Sr6RhAu3 (No. 14) by r²SCAN => principal component of the electric field gradient at the rhodium site 1.04 ×10²¹ V/m², asymmetry parameter η of the Rh EFG tensor 0.77
VBrCl3 (P21/m) by r2SCAN+U+rVV10 => principal component of the electric field gradient at the vanadium site 8.50 ×10²¹ V/m², asymmetry parameter η of the V EFG tensor 0.07, V quadrupolar coupling constant CQ (absolute value) 10.7 MHz, V NQR frequency ν_NQR (highest line) 2.29 MHz, principal component of the electric field gradient at the bromine site 21.9 ×10²¹ V/m², asymmetry parameter η of the Br EFG tensor 0.72
Ca3Rh(CN)3 (No. 176) by r²SCAN => principal component of the electric field gradient at the carbon site -5.10 ×10²¹ V/m², asymmetry parameter η of the C EFG tensor 0.25, principal component of the electric field gradient at the nitrogen site -3.74 ×10²¹ V/m², asymmetry parameter η of the N EFG tensor 0.72, N quadrupolar coupling constant CQ (absolute value) 1.85 MHz, N NQR frequency ν_NQR (highest line) 1.72 MHz
C15H20Cl2NRh (No. 11) by r2SCAN+rVV10 => principal component of the electric field gradient at the chlorine site 15.5 ×10²¹ V/m², asymmetry parameter η of the Cl EFG tensor 0.06, Cl quadrupolar coupling constant CQ (absolute value) 30.7 MHz, Cl NQR frequency ν_NQR (highest line) 15.3 MHz
ScPt4Zn3 (No. 139) by r²SCAN => principal component of the electric field gradient at the scandium site -2.41 ×10²¹ V/m², asymmetry parameter η of the Sc EFG tensor 0.00, Sc quadrupolar coupling constant CQ (absolute value) 12.8 MHz, Sc NQR frequency ν_NQR (highest line) 2.74 MHz
YSc2Au (No. 63) by r²SCAN => principal component of the electric field gradient at the yttrium site -3.07 ×10²¹ V/m², asymmetry parameter η of the Y EFG tensor 0.88, principal component of the electric field gradient at the scandium site -0.90 ×10²¹ V/m², asymmetry parameter η of the Sc EFG tensor 0.92, Sc quadrupolar coupling constant CQ (absolute value) 4.79 MHz, Sc NQR frequency ν_NQR (highest line) 0.932 MHz
RhPt3B2 (No. 12) by r²SCAN => principal component of the electric field gradient at the rhodium site -9.17 ×10²¹ V/m², asymmetry parameter η of the Rh EFG tensor 0.24
Sr2Ag3Ga5 (Ibam) by r²SCAN => principal component of the electric field gradient at the strontium site 2.12 ×10²¹ V/m², asymmetry parameter η of the Sr EFG tensor 0.23, Sr quadrupolar coupling constant CQ (absolute value) 15.6 MHz, Sr NQR frequency ν_NQR (highest line) 2.59 MHz
Y4InSn3 (No. 25) by r²SCAN => principal component of the electric field gradient at the indium site -10.7 ×10²¹ V/m², asymmetry parameter η of the In EFG tensor 0.53, In quadrupolar coupling constant CQ (absolute value) 200 MHz, In NQR frequency ν_NQR (highest line) 32.6 MHz
Pu2Pt2In (P4/mbm) by r²SCAN => principal component of the electric field gradient at the indium site 7.25 ×10²¹ V/m², asymmetry parameter η of the In EFG tensor 0.21, In quadrupolar coupling constant CQ (absolute value) 135 MHz, In NQR frequency ν_NQR (highest line) 22.5 MHz
CaScZn4 (No. 47) by r²SCAN => principal component of the electric field gradient at the calcium site 0.51 ×10²¹ V/m², asymmetry parameter η of the Ca EFG tensor 0.69, Ca quadrupolar coupling constant CQ (absolute value) 0.504 MHz, Ca NQR frequency ν_NQR (highest line) 0.103 MHz, principal component of the electric field gradient at the scandium site -1.77 ×10²¹ V/m², asymmetry parameter η of the Sc EFG tensor 0.25
Er2FeC4 (No. 72) by r²SCAN => principal component of the electric field gradient at the iron site -7.77 ×10²¹ V/m², asymmetry parameter η of the Fe EFG tensor 0.38
PrSbO4 (No. 14) by r²SCAN => principal component of the electric field gradient at the antimony site 7.39 ×10²¹ V/m², asymmetry parameter η of the Sb EFG tensor 0.15, Sb quadrupolar coupling constant CQ (absolute value) 97.0 MHz, Sb NQR frequency ν_NQR (highest line) 29.0 MHz
CsNpNbO6 (No. 74) by r2SCAN+U => principal component of the electric field gradient at the cesium site -0.68 ×10²¹ V/m², asymmetry parameter η of the Cs EFG tensor 0.48, Cs quadrupolar coupling constant CQ (absolute value) 0.057 MHz, Cs NQR frequency ν_NQR (highest line) 0.012 MHz, principal component of the electric field gradient at the niobium site -8.26 ×10²¹ V/m², asymmetry parameter η of the Nb EFG tensor 0.09
Cs2BeGeTe4 (No. 70) by r2SCAN+rVV10 => principal component of the electric field gradient at the cesium site 4.88 ×10²¹ V/m², asymmetry parameter η of the Cs EFG tensor 0.45, Cs quadrupolar coupling constant CQ (absolute value) 0.404 MHz, Cs NQR frequency ν_NQR (highest line) 0.085 MHz, principal component of the electric field gradient at the beryllium site -0.039 ×10²¹ V/m², asymmetry parameter η of the Be EFG tensor 0.47
CoNi7 (No. 225) by r²SCAN => principal component of the electric field gradient at the cobalt site 0.00 ×10²¹ V/m²